Calculated properties

- Ca2MgIr3Ge4 (P-4m2), 193Ir Mössbauer spectrum: DFT-r2SCAN site-averaged isomer shift δIS (rel. to Ir metal) 0.58 mm/s